Sr2IrZn2 (C2/m) by r2SCAN meta-GGA -> unit-cell volume (Z = 4) 509.8 Å³
YSc6InN8 (C2/m) by DFT (PBEsol) -> volume of the unit cell 377.2 Å³, number of formula units Z 2, volume per atom 11.79 Å³